Computed values

LiBa2AgAs2 (space group P-6m2, hexagonal) by r2SCAN+rVV10 => unit-cell volume 162.8 Å³, number of atoms in the cell 6
NbTi2AlB (space group P4/mmm) by HSEsol => unit-cell volume 76.19 Å³, number of atoms in the cell 5, volume per atom 15.24 Å³
Ag (space group Fm-3m) by r2SCAN => unit-cell volume 69.17 Å³, number of atoms in the cell 4, volume per atom 17.29 Å³
Ba2TiRuO6 (space group P4/mmm) by PET-OMat-S (machine-learned potential) => unit-cell volume 131.6 Å³, number of formula units Z 1
In3BSb4 (space group Amm2) by MACE-MPA-0 (machine-learned potential) => unit-cell volume (Z = 2) 499.9 Å³
ordered LiIn0.5Ga0.5O2 (space group P-6m2, hexagonal) by PBE => unit-cell volume (16 atoms) 200.5 Å³
Ag2CuPTeSe3 (space group Pmn2_1, orthorhombic) by r2SCAN => unit-cell volume (Z = 2) 386.1 Å³
Ga2NP (space group Cm, monoclinic) by BEEF-vdW => unit-cell volume (Z = 2) 130.7 Å³
NaGaO2 (space group R-3m, rhombohedral) by MS2 => unit-cell volume (hexagonal axes, Z = 3) 147.0 Å³, volume per atom 12.25 Å³
double perovskite La2CrFeO6 (space group R-3, rhombohedral) by MACE-MPA-0+D3(BJ) (machine-learned potential) => unit-cell volume (hexagonal axes) 365.4 Å³, number of atoms in the cell 30, volume per atom 12.18 Å³
MgBe2Se3 (space group Cc, monoclinic) by r2SCAN+rVV10 => unit-cell volume (Z = 4) 473.0 Å³
ordered Ba0.5Sr0.5Ga2O4 (space group F-43m, cubic) by PBEsol => unit-cell volume 726.6 Å³, number of atoms in the cell 56